Simulation summary

Compound  Space group  Method  Remark  Result
La2RhPd3Sb4  P-4m2  r2SCAN  -  energy above hull 46 meV/atom; cohesive energy 4.50 eV/atom; states at Fermi level 0.41 per eV per atom; unenhanced Sommerfeld coefficient 9.7 mJ/(mol K²); density 8.67 g/cm³; formation energy with spin-orbit coupling -0.921 eV/atom
Cr2HfS4  C2/m  r2SCAN  -  vibrational entropy (50 K) 14.0 J/(mol K); vibrational entropy (100 K) 54.6 J/(mol K); vibrational entropy (200 K) 136.5 J/(mol K); vibrational entropy (298 K) 196.7 J/(mol K); vibrational entropy (600 K) 312.2 J/(mol K); vibrational entropy (1000 K) 400.4 J/(mol K)
AuAl with Pb on 6 of 12 Al sites  -  r2SCAN  it fails the test of stability  volume change on forming from the elements 2.72 %; heat of formation -0.225 eV/atom; energy above competing phases 0.027 eV/atom
Ti3NiIr2GaAl2  Amm2  r2SCAN  -  energy above hull 12 meV/atom; cohesive energy 5.62 eV/atom; states at Fermi level 0.17 per eV per atom; unenhanced Sommerfeld coefficient 3.60 mJ/(mol K²); density 8.95 g/cm³; formation energy with spin-orbit coupling -0.838 eV/atom
Al3RhGa2  Immm  PBEsol+DMFT  -  electronic heat capacity coefficient γ 3.894 mJ/(mol K²)
Ca6PdIn5  Immm  r2SCAN  -  energy above hull 44 meV/atom; cohesive energy 2.95 eV/atom; states at Fermi level 0.52 per eV per atom; unenhanced Sommerfeld coefficient 14.8 mJ/(mol K²); density 4.71 g/cm³
SnN2  Pa-3  r2SCAN  -  vibrational entropy (50 K) 1.8 J/(mol K); vibrational entropy (100 K) 9.0 J/(mol K); vibrational entropy (200 K) 26.7 J/(mol K); vibrational entropy (298 K) 44.4 J/(mol K); vibrational entropy (600 K) 86.1 J/(mol K); vibrational entropy (1000 K) 121.5 J/(mol K)
NiSbTe  Pmn2_1  r2SCAN  -  energy above hull 23 meV/atom; cohesive energy 3.37 eV/atom; states at Fermi level 0.58 per eV per atom; unenhanced Sommerfeld coefficient 4.08 mJ/(mol K²); density 7.74 g/cm³; formation energy with spin-orbit coupling -0.206 eV/atom
NiAs-type CrSe  -  r2SCAN  -  isochoric heat capacity (50 K) 16.6 J/(mol K); isochoric heat capacity (100 K) 35.2 J/(mol K); isochoric heat capacity (200 K) 45.4 J/(mol K); isochoric heat capacity (298 K) 47.8 J/(mol K); isochoric heat capacity (600 K) 49.4 J/(mol K); isochoric heat capacity (1000 K) 49.6 J/(mol K)
Sc6CP2Se3  C2/m  r2SCAN  -  energy above hull 19 meV/atom; cohesive energy 5.53 eV/atom; states at Fermi level 0.36 per eV per atom; unenhanced Sommerfeld coefficient 10.2 mJ/(mol K²); density 4.33 g/cm³
ScPt2In2  P-3m1  r2SCAN, harmonic, at constant volume  -  harmonic heat capacity at 298 K by r2SCAN 120.0 J/(mol K)
ordered Hg0.5Cd0.5Te  Pmn2_1  r2SCAN+rVV10  -  isochoric heat capacity (50 K) 28.8 J/(mol K); isochoric heat capacity (100 K) 42.0 J/(mol K); isochoric heat capacity (200 K) 47.6 J/(mol K); isochoric heat capacity (298 K) 48.8 J/(mol K); isochoric heat capacity (600 K) 49.6 J/(mol K); isochoric heat capacity (1000 K) 49.8 J/(mol K)